First-principles data

When tetragonal NiPd2Ag intermetallic (space group #123) is calculated with r2SCAN, the computed band gap is 0.00 eV.
When monoclinic C14H8CuN8 (space group #9) is calculated with HSE06, the computed band gap is 3.67 eV.
We ran LDA (VWN) on L12 Pd3Sn (space group Pm-3m) (-3% biaxial strain in the (001) plane, other dimensions held) and found that its computed band gap is 0.00 eV.
We ran r2SCAN on orthorhombic Ag2 Ca1 Se4 Te1(110) (space group #74) (14.1 Å thick layer) and found that its computed band gap is 0.00 eV.
We ran GW (G₀W₀@HSE06) on orthorhombic S2 Sc2 Te1 (space group #71) and found that its computed band gap is 2.13 eV.
When orthorhombic rubidium lithium arsenide Rb2LiAs (space group #63) is calculated with HSE06, the computed band gap is 1.29 eV.
When chantalite (CaAl2SiO4(OH)4) is calculated with HSE06, the computed band gap is 6.70 eV.
When Ni3Pt2Ga8 (space group Cmmm) is calculated with r2SCAN, the computed band gap is 0.00 eV.
When rock-salt AgF is calculated with MS2, the computed band gap is 0.00 eV. Measurements on it find a band gap of 2.8 eV (rocksalt, indirect).
We ran HSE06 on tetragonal lanthanum americium nitride La4AmN5 (space group #79) and found that its computed band gap is 0.62 eV.
When KYO2 (space group P63/mmc) (at 10 GPa) is calculated with HSE06, the computed band gap is 5.78 eV.
When SrIrF6 (space group R-3) is calculated with HSE06, the computed band gap is 2.11 eV.
When trigonal sodium lanthanum europium fluoride NaLaEuF6 (space group #143) is calculated with HSE06, the computed band gap is 3.22 eV.
We ran r2SCAN on cubic CaRhPdSn intermetallic (space group #216) and found that its computed band gap is 0.00 eV.
We ran r2SCAN+rVV10 on In2Te3 (space group Imm2) and found that its computed band gap is 0.56 eV. Experiment gives In2Te3 (α, F-43m) a band gap of 1.12 eV (300 K, electrical).
When trigonal Sc3Pt2 intermetallic (space group #164) is calculated with r2SCAN, the computed band gap is 0.00 eV.
When triclinic As1 Cl1 S1 (space group #2) is calculated with HSE06+D3(BJ), the computed band gap is 2.70 eV.
When triclinic La8 O24 Sb1 Sc7 (space group #1) (non-spin-polarized) is calculated with HSE06, the computed band gap is 3.45 eV.
We ran HSE06 on triclinic Zr8OsRu intermetallic (space group #2) (under uniaxial strain of -0.8% in the [001] direction) and found that its computed band gap is 0.00 eV.
When SbCNS3F6 (space group P-1) is calculated with HSE06, the computed band gap is 1.60 eV.
When rhombohedral magnesium zinc selenide Mg4ZnSe5 (space group #160) is calculated with DD-r2SCANH with spin-orbit coupling, the computed band gap is 3.71 eV.
We ran HSE06 on hexagonal N3 P1 Zr4 (space group #194) and found that its computed band gap is 0.00 eV.
We ran evGW@r2SCAN on rorisite (CaFCl) (-1.2% (001) biaxial strain) and found that its computed band gap is 10.22 eV.
When Sn4CdSTe4 (space group R3m) is calculated with PBE0, the computed band gap is 0.63 eV.